formula	space group	method	result
CaPdInGe	R3m, no. 160	vdW-DF2	unit-cell volume (hexagonal axes) 309.1 Å³; number of formula units Z 3; volume per atom 25.76 Å³
AlSnS2	I4/mcm	DFT-LDA	volume of the unit cell 360.7 Å³; number of formula units Z 4
SrRuNiO₆	P312, no. 149	DFT (r2SCAN)	unit cell volume 116.2 Å³; number of formula units Z 1
Pt	Fm-3m	revPBE	cell volume (4 atoms) 63.03 Å³
Y₃Sc₂AlN₆	P3m1, no. 156	DFT (r2SCAN)	unit cell volume 150.1 Å³; number of formula units Z 1
LaCuAs	Cmcm	DFT (r2SCAN)	volume of the unit cell (12 atoms) 257.5 Å³
La₂TiPt₄Ge₃	P-4m2, no. 115	DFT (r2SCAN)	unit cell volume (Z = 1) 195.7 Å³; volume per atom 19.57 Å³
Sr4Cu3Mn2O4Se4	C222	DFT (r2SCAN)	volume of the unit cell (34 atoms) 587.2 Å³
Cu2MgSiS4	Pmn21	optB88-vdW	volume of the conventional unit cell 304.6 Å³; number of atoms in the cell 16; volume per atom 19.04 Å³
Cd2AsBr	P3m1	SevenNet-0 (machine-learned potential)	volume of the unit cell (Z = 1) 132.1 Å³
Sr₇Pd₈AuF₄₈	P-1, no. 2	DFT (r2SCAN)	unit cell volume 944.6 Å³; number of atoms in the cell 64
cubic perovskite silver niobate	-	revPBE	conventional cell volume 64.55 Å³; number of formula units Z 1
InGa₅P₆	R3, no. 146	hybrid DFT (HSE06)	conventional cell volume (hexagonal axes, 36 atoms) 763.7 Å³
HfTaMg₂	P4/mmm, no. 123	DFT (PBEsol)	conventional cell volume (4 atoms) 78.23 Å³; volume per atom 19.56 Å³
ThTe2	P-62m	r²SCAN+rVV10	unit-cell volume 281.5 Å³; number of formula units Z 3; volume per atom 31.28 Å³
MgZnTe₂	I-42d, no. 122	SG4	conventional cell volume 487.8 Å³; number of formula units Z 4
Sc₃Zr₂Co₂	C2/m, no. 12	MACE-MPA-0 (machine-learned potential)	volume of the conventional unit cell 274.7 Å³; number of atoms in the cell 14
Ca₃Ag₅	P-62m, no. 189	DFT (r2SCAN)	conventional cell volume 191.3 Å³; number of atoms in the cell 8
Ba₂AsP	Cm, no. 8	r²SCAN+rVV10	unit cell volume 254.1 Å³; number of formula units Z 2
Ni₁₂In₄N₃	Im-3m, no. 229	DFT (r2SCAN)	cell volume V (38 atoms) 441.2 Å³
Li₂YTl	Fm-3m, no. 225	DFT (r2SCAN)	unit cell volume 316.6 Å³; number of atoms in the cell 16; volume per atom 19.79 Å³
Co₃Ni₁₃	Amm2, no. 38	DFT (r2SCAN)	volume of the unit cell (32 atoms) 337.9 Å³
LiGeNO	Pmmn	DFT (r2SCAN)	unit cell volume 69.25 Å³; number of formula units Z 2; volume per atom 8.657 Å³
Rb₂KAuO	P4/mmm, no. 123	MACE-MPA-0 (machine-learned potential)	volume of the conventional unit cell 162.8 Å³; number of formula units Z 1; volume per atom 32.56 Å³
Ti₄NbIn₃	I4/mmm, no. 139	DFT (r2SCAN)	unit cell volume (16 atoms) 295.0 Å³; volume per atom 18.44 Å³
InGa₃N₄	Amm2, no. 38	DFT (PBEsol)	cell volume 197.6 Å³; number of formula units Z 2
Ti₂Cd	I4/mmm, no. 139	DFT (PBE)	conventional cell volume 111.2 Å³; number of atoms in the cell 6
BaScAuTe₃	Cmcm, no. 63	PET-OMat-S+D3(BJ) (machine-learned potential)	unit cell volume (24 atoms) 704.3 Å³
Rh₂Pd₇	Fmmm, no. 69	SevenNet-l3i5 (machine-learned potential)	cell volume V 545.1 Å³; number of atoms in the cell 36; volume per atom 15.14 Å³
CSe	Pnma	r²SCAN+rVV10	unit cell volume (8 atoms) 212.5 Å³
In₈Se₇S	Pm, no. 6	PET-OMAD-S+D3(BJ) (machine-learned potential)	conventional cell volume (16 atoms) 431.7 Å³
ω-Nb	P6/mmm	GFN1-xTB (tight binding)	cell volume 59.60 Å³; number of atoms in the cell 3